compound; symmetry; system; functional; remark; result
Ni2CuSn4; R-3m; -; MACE-MPA-0 (machine-learned potential); without LO-TO splitting; maximum zone-center phonon frequency (no LO-TO splitting) 191 1/cm
tetragonal Nb4NiP; P4/mcc, no. 124; -; r²SCAN; -; "phonon free energy Fph(50 K) 38 meV per atom; phonon free energy Fph(100 K) 36 meV per atom; phonon free energy Fph(200 K) 21 meV per atom; phonon free energy Fph(298 K) -3 meV per atom; phonon free energy Fph(600 K) -120 meV per atom; phonon free energy Fph(1000 K) -334 meV per atom"
Ga5Hf6N10; P3m1; -; r²SCAN; -; cell volume per atom 12.1 Å³/atom
GdSc2ZnN; P4/mmm; -; LDA (VWN); -; magnetic moment per atom 1.48 μB per atom
orthorhombic ordered FeSn0.5Ge0.5; P2_12_12, no. 18; -; r²SCAN; -; ΔHf 0.07 eV atom⁻¹
monoclinic AgAuNb10; C2/m, no. 12; -; MACE-MPA-0 (machine-learned potential); -; bulk modulus B0 163 GPa
tetragonal B2BaRh2; I4/mmm, no. 139; -; PBEsol; -; "ρph(300 K) in the ab plane 19.62 μΩ cm; phonon-limited electrical resistivity ρc at room temperature 38.20 μΩ cm; e-ph coupling constant 0.239; mean free path of electrons at room temperature 12.65 nm"
monoclinic Ba2CaPbSe4; P2/m, no. 10; -; r2SCAN+rVV10 shifted to the HSE06 gap; -; "photon energy hν at the 1 per micron onset of direct absorption 3.03 eV; calculated absorption onset relative to the band gap 0.38 eV; photon energy hν at the 10 per micron onset of direct absorption 3.44 eV; direct absorption coefficient at 589 nm 0.00 per μm; photovoltaic efficiency limit of a 0.5 μm film from direct optical transitions 3.9 %"
rutile TiO2; P42/mnm; Nb on Ti's site next to a vacancy of Ti; r²SCAN; sensitive to the host's soft mode; binding energy (positive if bound) for (Nb_Ti–V_Ti) (q = -3) formed from Nb_Ti (q = +1) + V_Ti (q = -4) 0.29 eV
trigonal MnO6SnZn2; P-31c, no. 163; -; r2SCAN+U+rVV10; -; ΔHf -1.83 eV atom⁻¹
Co2NiAl3; P4/mmm; -; r²SCAN; -; "reflectivity R(λ = 589 nm) 46.94 %; refractive index at 589 nm 2.486; extinction coefficient k at 589 nm 2.567; refractive index at 193 nm 2.450; extinction coefficient k at 193 nm 2.200"
SrCuBi2; I4/mmm; -; r2SCAN+rVV10; -; "3d-projected electron count per Cu site in the occupied bands 9.8; centroid of the occupied Cu 3d PDOS (EF = 0) -2.94 eV; 6s-projected electron count per Bi site in the occupied bands 1.8; centroid of the occupied Bi 6s PDOS (EF = 0) -10.82 eV; 6p-projected electron count per Bi site in the occupied bands 3.9; centroid of the occupied Bi 6p PDOS (EF = 0) -2.32 eV"
cubic Ge3O12Sb4; I-43d, no. 220; -; r²SCAN; -; calculated bandgap 4.01 eV
(100) monoclinic AsPSr2Zn surface; P2_1/m, no. 11; slab thickness = 7.0 Å; HSE06; -; calculated Eg^dir 1.070 eV
trigonal BaMnP2S8; P-3, no. 147; -; HSE06; -; calculated bandgap 0.62 eV
tetragonal Ba2RhRuSi2; P-4m2, no. 115; -; r2SCAN+rVV10; -; "average atomic basin volume of barium from Bader analysis 38.7 Å³; average atomic basin volume of ruthenium from Bader analysis 20.4 Å³; average atomic basin volume of rhodium from Bader analysis 20.2 Å³; average atomic basin volume of silicon from Bader analysis 24.5 Å³"
hexagonal Co30Er6P19; P-6, no. 174; -; r²SCAN; -; cell volume per atom 11.8 Å³/atom
monoclinic Br6MnV2; C2/m, no. 12; -; TASK; not the ground state; maximum local spin moment 4.551 μB
Mn3Ge5; P-4n2; -; r²SCAN; -; "magnetization 0.003 T; P(EF) 3 %"
triclinic Cr2NiO6; P-1, no. 2; -; r2SCAN+U shifted to the HSE06 gap; -; "index of refraction for c-polarized light (589 nm) 2.51; index of refraction at 589 nm along a principal axis tilted 12° from b 2.56; refractive index at 589 nm for light polarized almost perpendicular to the bc plane 2.60"
HfTiAs; Pnma; -; r²SCAN; -; "4p-projected electron count per As site in the occupied bands 3.8; centroid of the occupied As 4p PDOS (EF = 0) -4.35 eV"
orthorhombic BeO3Zn2; Imm2, no. 44; -; PBEsol; -; wavenumber of the lowest-lying optical phonon at the Brillouin zone centre (negative if imaginary) 116.2 1/cm
CaTiN2; Pmmn; electrons; r2SCAN + spin-orbit coupling; The undoped crystal's own electrons and holes change the coefficient by 10 μV/K or more up to 10¹⁸ per cm³ at 900 K, and the second set's often at heavier doping and lower temperature too. Those values hang on the gap, and on giving electrons and holes the same relaxation time. r2SCAN usually makes a gap too narrow. HSE06 gives these bands a gap of 1.84 eV; "maximum power factor divided by relaxation time at room temperature 7.4 ×10¹⁰ W/(m K² s); maximum power factor divided by relaxation time at 600 K 14 ×10¹⁰ W/(m K² s); maximum power factor divided by relaxation time at 900 K 19 ×10¹⁰ W/(m K² s)"
Ba2AgSn2; C2/m; -; r²SCAN; -; cell volume per atom 35.2 Å³/atom